First-principles data

Task: estimate the r²SCAN+rVV10 result for C11H21O2P (space group No. 2).
Answer: B0 10 GPa

Task: estimate the r²SCAN+rVV10 result for rhombohedral BaSnF6(11-20) on a tetragonal CuAlS2(101) substrate.
Answer: work per unit area to separate the interface into two free surfaces 0.739 J/m², shortest nearest-neighbor distance across the interface 1.70 angstrom and interface dipole -1.74 eV

Q: What does DFT-r2SCAN give for Tb2GeB2O8 (space group Pbcn) (at 600 K)?
A: The κL along a is 3.7 W m⁻¹ K⁻¹, the b-direction phonon thermal conductivity kph is 3.8 W m⁻¹ K⁻¹ and the lattice thermal conductivity along the c axis is 2.4 W m⁻¹ K⁻¹.

Q: What does DFT-r2SCAN give for CaGe(BO3)2 (space group R-3)?
A: The valence-band separation Ev1 − Ev2 is 0.01 eV.